Simulation summary

| Compound | Space group | Case | Functional | Result |
|---|---|---|---|---|
| TiC(100) on a Li(100) substrate | - | - | r²SCAN+rVV10 | interfacial work of separation 1.68 J/m^2; shortest nearest-neighbor distance across the interface 2.03 Å; contact potential difference 1.57 eV |
| Bi$_2$O$_2$(SO$_4$) | C2/c | - | DFT-r2SCAN | elastic stiffness constant C$_{11}$ 158 GPa; elastic stiffness constant C$_{12}$ 81.0 GPa; elastic stiffness constant C$_{13}$ 73.0 GPa; elastic stiffness constant C$_{22}$ 117 GPa; elastic stiffness constant C$_{23}$ 57.2 GPa; elastic stiffness constant C$_{33}$ 148 GPa |
| MgGaSn | P-1 | 119Sn Mössbauer spectrum | DFT-r2SCAN | δ$_{IS}$ (Sn, rel. to CaSnO$_3$ or SnO$_2$) 2.35 mm/s; QS(Sn) -0.68 mm/s; zz component of the Sn electric-field-gradient tensor in its principal axis system 7.49 ×10²¹ V/m²; η$_Q$(Sn) 0.78 |
| BaAl2Te4 | P4/nbm | Ba vacancy, in the growth that favours it most | r²SCAN+rVV10 with HSE06 band edges | ΔE$_f$(q = 0) with the Fermi energy at the VBM 2.16 eV; ΔE$_f$(q = -1) with the Fermi energy at the VBM 2.41 eV; ΔE$_f$(q = -2) with the Fermi energy at the VBM 3.12 eV |